Calculated properties

Formula, Symmetry, Case, Theory, Remark, ΔEf [eV/atom], lab value
SrCaRhGa, R3m, -, optB86b-vdW, doubtful: it includes the strain energy of another functional's geometry, -0.5, -
YZrP2, "R-3m, no. 166", -, r2SCAN meta-GGA, -, -1.7, -
W2MoPt, "P4/mmm, no. 123", -, MS2, doubtful: it includes the strain energy of another functional's geometry, 0.0, -
Ca2LaRuO6, "C2/m, no. 12", -, HSE06 hybrid DFT, -, -2.5, -
AgSb(SO4)2, "R-3, no. 148", -, r2SCAN meta-GGA, -, -1.2, -
BeCuGaTe3, "Cm, no. 8", -, GGA-PBEsol, -, -0.3, -
Ta2VRh, "Ama2, no. 40", -, r2SCAN meta-GGA, -, -0.3, -
Ca2CoCuO4, Immm, Immm order with 100% unlike pairs, r2SCAN+rVV10, doubtful: it includes the strain energy of another functional's geometry, -2.0, -
MoAl2Cu, "Pmmm, no. 47", -, r2SCAN+SOC, -, -0.1, -
CsAgBrCl, "P4/nmm, no. 129", -, r2SCAN+rVV10, -, -1.4, -
NaAg2Bi3Se6, "C2/m, no. 12", -, r2SCAN+rVV10, -, -0.5, -
chalcopyrite MgSnP2, -, -, HSE06 hybrid DFT, -, -0.4, -
Cu2HgGe0.467Sn0.533S4, "I-42m, no. 121", substitutionally disordered alloy, r2SCAN meta-GGA, -, -0.4, -
NiFeGaO4, "Imma, no. 74", -, r2SCAN+U, -, -1.8, -
KPbF3, Pmmn, -, GGA-PBEsol, -, -2.4, -
HfAl4C4, "P-3m1, no. 164", -, r2SCAN meta-GGA, -, -0.4, -
Ca5Cd4Sn, "P4/mmm, no. 123", -, MACE-MPA-0 (machine-learned potential), -, -0.4, -
ordered Hf0.5Zr1.5C, "P-6m2, no. 187", -, r2SCAN meta-GGA, -, -0.7, -
Cu2HgSnS4, "Pmn2_1, no. 31", -, r2SCAN meta-GGA, -, -0.4, -
SrCrO(AsO4), "C2/c, no. 15", -, r2SCAN+U, -, -2.3, -
KHgBrF2, "P2_1/m, no. 11", -, r2SCAN+rVV10, -, -1.8, -
C13H10CrO5, P-1, -, r2SCAN+rVV10, -, -0.3, -
La3Al5SiO14, P3, -, r2SCAN meta-GGA, -, -3.5, -
orthorhombic SiP, "Cmc2_1, no. 36", -, B3LYP, it relaxed far from the starting structure, -0.2, "formation enthalpy -15 kcal/mol, or -0.325 eV/atom"
PdO2, "Pnnm, no. 58", -, r2SCAN+rVV10, -, -0.5, -
PbAuCl6, "C2/m, no. 12", -, r2SCAN+rVV10, -, -0.7, -
TiRhPt, Imm2, -, AM05, -, -0.7, -
C8H16N2O3, "P-1, no. 2", -, r2SCAN+rVV10, -, -0.4, -
Cs2Ta2Te3S3, "Cm, no. 8", -, r2SCAN+rVV10, -, -0.9, -
TaNi, "Cmcm, no. 63", -, PET-OMat-S (machine-learned potential), -, -0.2, -
Ga5AlP4Sb2, Pmm2, -, GGA-PBEsol, -, -0.3, -
CaZrNi2, "P4/mmm, no. 123", -, r2SCAN meta-GGA, -, -0.2, -